Simulation summary

1. CrIrRh (#107): r2SCAN+SOC orbital magnetic moment of chromium with spins along [1 −1 0] 0.054 μB, orbital magnetic moment of rhodium with spins along [1 −1 0] 0.013 μB, orbital magnetic moment of chromium with spins along [110] 0.050 μB, orbital magnetic moment of rhodium with spins along [110] 0.004 μB
2. MnAu4 (I4/m): r2SCAN+SOC orbital contribution to the Au magnetic moment with spins oriented along the c axis 0.011 μB, Au orbital magnetic moment (spin quantization axis along a) 0.011 μB
3. Fe2CoPdN (P4/mmm): r2SCAN+SOC orbital contribution to the Co magnetic moment with spins oriented along the c axis 0.070 μB, orbital contribution to the N magnetic moment with spins oriented along the c axis 0.003 μB, Co orbital magnetic moment (spin quantization axis along a) 0.058 μB